We ran HSE06 on Al3 Ca3 O14 Sb1 Si2 [P321] and found that its total spin moment is 0.00 μB/formula unit.
When Pd5 Ti3 [P4/mmm] is calculated with r2SCAN, the total spin moment is 0.00 μB/formula unit.
When Mo3MnB4 [Pm] is calculated with r2SCAN, the total spin moment is 0.00 μB/formula unit.
We ran r2SCAN+rVV10 on (NH4)2B4O7·H2O [C2] and found that its total spin moment is 0.00 μB/formula unit.